Formula & Symmetry & Functional & Result \\
\hline
GaAuCu2 & Pmmn & r2SCAN & electron occupation of the 4p subshell per gallium atom 2.7; occupied Ga 4p band centre relative to EF -4.14 eV \\
Cs6PdSb2 & R-3m & r²SCAN+rVV10 & electron occupation of the 5p subshell per antimony atom 4.6; occupied Sb 5p band centre relative to EF -1.25 eV \\
Sc5CSe4 & I4/mmm & r2SCAN & electron occupation of the 3d subshell per scandium atom 1.9; occupied Sc 3d band centre relative to EF -3.14 eV; electron occupation of the 2p subshell per carbon atom 3.5; occupied C 2p band centre relative to EF -2.30 eV; electron occupation of the 4p subshell per selenium atom 4.7; occupied Se 4p band centre relative to EF -4.92 eV \\
ordered ZnSe0.25S0.75 & R3m & r2SCAN & electron occupation of the 3d subshell per zinc atom 10; centroid of the occupied Zn 3d PDOS (E_VBM = 0) -6.50 eV; electron occupation of the 4p subshell per selenium atom 5.2; centroid of the occupied Se 4p PDOS (E_VBM = 0) -2.48 eV; electron occupation of the 3p subshell per sulfur atom 5.2; centroid of the occupied S 3p PDOS (E_VBM = 0) -3.02 eV \\
Mg2IrBi & P4/mmm & r2SCAN & electron occupation of the 5d subshell per iridium atom 8.7; occupied Ir 5d band centre relative to EF -2.04 eV; electron occupation of the 6s subshell per bismuth atom 1.9; occupied Bi 6s band centre relative to EF -11.03 eV; electron occupation of the 6p subshell per bismuth atom 3.7; occupied Bi 6p band centre relative to EF -3.05 eV \\
Sr2CoInO5 & Cmc21 & r²SCAN+U & electron occupation of the 2p subshell per oxygen atom 5.1; centroid of the occupied O 2p PDOS (E_VBM = 0) -1.75 eV \\
SnNi2Hf2 & Cmmm & r2SCAN & electron occupation of the 5p subshell per tin atom 3.0; occupied Sn 5p band centre relative to EF -3.27 eV \\
In3PdIr2Mg3 & P-62m & r2SCAN & electron occupation of the 5p subshell per indium atom 2.5; occupied In 5p band centre relative to EF -3.43 eV \\
PbThAs2O8 & C2/m & r2SCAN & electron occupation of the 5f subshell per thorium atom 0.6; centroid of the occupied Th 5f PDOS (E_VBM = 0) -2.19 eV; electron occupation of the 4s subshell per arsenic atom 0.5; centroid of the occupied As 4s PDOS (E_VBM = 0) -8.11 eV; electron occupation of the 4p subshell per arsenic atom 1.2; centroid of the occupied As 4p PDOS (E_VBM = 0) -4.51 eV \\
In3Ba2Ge2 & C2/m & r2SCAN & electron occupation of the 5p subshell per barium atom 5.9; occupied Ba 5p band centre relative to EF -13.78 eV; electron occupation of the 5s subshell per indium atom 1.4; occupied In 5s band centre relative to EF -4.79 eV; electron occupation of the 5p subshell per indium atom 2.0; occupied In 5p band centre relative to EF -2.61 eV \\
In5Mg12Ba2 & R-3m & r2SCAN & electron occupation of the 5p subshell per barium atom 6.0; occupied Ba 5p band centre relative to EF -13.91 eV; electron occupation of the 5s subshell per indium atom 1.5; occupied In 5s band centre relative to EF -5.58 eV; electron occupation of the 5p subshell per indium atom 3.1; occupied In 5p band centre relative to EF -2.77 eV \\
CoRa3O5 & I4/mcm & r²SCAN+U & electron occupation of the 3d subshell per cobalt atom 6.7; centroid of the occupied Co 3d PDOS (E_VBM = 0) -5.79 eV; electron occupation of the 2p subshell per oxygen atom 5.2; centroid of the occupied O 2p PDOS (E_VBM = 0) -2.36 eV \\
Ga5Pt2Sr5 & C2/m & r2SCAN & electron occupation of the 5d subshell per platinum atom 9.2; occupied Pt 5d band centre relative to EF -3.34 eV; electron occupation of the 4s subshell per gallium atom 1.6; occupied Ga 4s band centre relative to EF -6.01 eV; electron occupation of the 4p subshell per gallium atom 2.5; occupied Ga 4p band centre relative to EF -1.74 eV \\
V3SnS6 & P6322 & r2SCAN & electron occupation of the 5s subshell per tin atom 1.8; occupied Sn 5s band centre relative to EF -5.96 eV; electron occupation of the 5p subshell per tin atom 1.6; electron occupation of the 3d subshell per vanadium atom 3.9; occupied V 3d band centre relative to EF -2.38 eV; electron occupation of the 3p subshell per sulfur atom 4.5 \\
BaAg2Rb2Cl6 & C2/m & r²SCAN+rVV10 & electron occupation of the 3p subshell per chlorine atom 5.7; centroid of the occupied Cl 3p PDOS (E_VBM = 0) -1.98 eV \\
LaAgAl2Si & I4mm & r2SCAN & electron occupation of the 5d subshell per lanthanum atom 2.3; occupied La 5d band centre relative to EF -2.63 eV; electron occupation of the 4f subshell per lanthanum atom 0.2; occupied La 4f band centre relative to EF -1.90 eV; electron occupation of the 4d subshell per silver atom 9.7; occupied Ag 4d band centre relative to EF -6.22 eV \\
Ir5Pu2B4 & Fmmm & r2SCAN & electron occupation of the 2p subshell per boron atom 2.4; occupied B 2p band centre relative to EF -5.01 eV \\
MnNi2 & Pnma & r2SCAN & electron occupation of the 3d subshell per manganese atom 5.7; occupied Mn 3d band centre relative to EF -2.60 eV; electron occupation of the 3d subshell per nickel atom 8.8; occupied Ni 3d band centre relative to EF -2.18 eV \\
Zn2(SeO3)F2 & Pnma & r2SCAN & electron occupation of the 3d subshell per zinc atom 10; centroid of the occupied Zn 3d PDOS (E_VBM = 0) -3.88 eV; electron occupation of the 4p subshell per selenium atom 2.1; centroid of the occupied Se 4p PDOS (E_VBM = 0) -4.76 eV; electron occupation of the 2p subshell per oxygen atom 5.0; centroid of the occupied O 2p PDOS (E_VBM = 0) -2.89 eV \\
Rh3Fe3V2 & Pmmm & r2SCAN & electron occupation of the 3d subshell per vanadium atom 3.8; occupied V 3d band centre relative to EF -2.22 eV; electron occupation of the 3d subshell per iron atom 6.6; occupied Fe 3d band centre relative to EF -2.96 eV; electron occupation of the 4d subshell per rhodium atom 8.4; occupied Rh 4d band centre relative to EF -3.04 eV \\
CdTlAsCl6 & P312 & r²SCAN+rVV10 & electron occupation of the 6s subshell per thallium atom 2.0; centroid of the occupied Tl 6s PDOS (E_VBM = 0) -3.17 eV; electron occupation of the 6p subshell per thallium atom 0.7; electron occupation of the 4d subshell per cadmium atom 10; centroid of the occupied Cd 4d PDOS (E_VBM = 0) -7.45 eV; electron occupation of the 4s subshell per arsenic atom 2.0 \\
Ni4LaSb2 & P42/mnm & r2SCAN & electron occupation of the 5s subshell per antimony atom 1.5; occupied Sb 5s band centre relative to EF -10.17 eV; electron occupation of the 5p subshell per antimony atom 3.6; occupied Sb 5p band centre relative to EF -3.78 eV \\
Zr2AsP & P63/mmc & r2SCAN & electron occupation of the 3p subshell per phosphorus atom 3.7; occupied P 3p band centre relative to EF -4.20 eV \\
RbSb2PO12S2 & P-1 & r2SCAN & electron occupation of the 3p subshell per phosphorus atom 1.1; centroid of the occupied P 3p PDOS (E_VBM = 0) -5.91 eV; electron occupation of the 3p subshell per sulfur atom 1.2; centroid of the occupied S 3p PDOS (E_VBM = 0) -6.31 eV; electron occupation of the 2p subshell per oxygen atom 4.9; centroid of the occupied O 2p PDOS (E_VBM = 0) -3.30 eV \\